Computed values

At the EAM (force field) level, Ag1 Ni1 Pt8 [P2/m] shows an atomic volume of 14.7 Å³ per atom.
At the SevenNet-l3i5 (machine-learned potential) level, ordered MnIn0.5Ga0.5 [P4/mmm] shows an atomic volume of 15.4 Å³ per atom.
At the DFT (r2SCAN) level, As1 Co1 Ge1 Pt1 [P3m1] shows an atomic volume of 15.2 Å³ per atom.
According to r2SCAN+rVV10, I6 In2 Pb1 Sr1 [R3] has an atomic volume of 45.5 Å³ per atom.
At the r2SCAN+D3(BJ)-ATM+SOC level, YAuCuIn [Imm2] shows an atomic volume of 19.3 Å³ per atom.
According to DFT (PBEsol), Br3 Cs2 K1 [P-3m1] has an atomic volume of 42.6 Å³ per atom.
At the N12 level, Cr5Si [Cmmm] (at 5 GPa) shows an atomic volume of 11.1 Å³ per atom.
At the r2SCAN+rVV10 level, Bi1 Na5 Te4 [Immm] shows an atomic volume of 33.7 Å³ per atom.
At the DFT (r2SCAN) level, Ca1 Ru2 Si4 Sr1 [Pm] shows an atomic volume of 18.7 Å³ per atom.
According to DFT (r2SCAN), Ir1 Rh5 Sc2 [Pbam] has an atomic volume of 14.8 Å³ per atom.
According to r2SCAN+rVV10, TlAgHg2As2Se6 [I-42m] has an atomic volume of 27.3 Å³ per atom.
At the LC-ωPBE+SOC level, HfTiN2S [I4mm] (-0.5% biaxial strain in the (001) plane) shows an atomic volume of 17.8 Å³ per atom.
According to DFT (PBEsol), Cu4 Mn1 S5 [I-4] has an atomic volume of 16.9 Å³ per atom.
According to DFT (r2SCAN), HfRuGe [Pnma] has an atomic volume of 16.4 Å³ per atom.
According to r2SCAN+U, Cd1 Mn4 O5 [I-4] has an atomic volume of 13.8 Å³ per atom.
At the DFT (r2SCAN) level, TiRuPtCu [Pmmm] shows an atomic volume of 13.8 Å³ per atom.